[r²SCAN+rVV10] F2FeS6 [P-1]: elastic constant (C45) = -2.9 GPa, elastic constant (C46) = -2.5 GPa, elastic constant (C56) = -1.1 GPa